DFT results

orthorhombic Sr$_3$Ca$_3$Zn$_2$ (Pmma) | r²SCAN | unit cell volume 602.1 Å³ | number of formula units Z 2
InGaSeTe (P-6m2) | HSE06+D3(BJ) | conventional cell volume 225.3 Å³ | number of formula units Z 2
trigonal Mo$_3$S$_5$Se (P3m1) | rev-vdW-DF2 | unit cell volume (9 atoms) 163.7 Å³
Ca3CdO4 (Pmmm) | PET-OMAD-S+D3(BJ) (machine-learned potential) | cell volume V 103.8 Å³ | number of atoms in the cell 8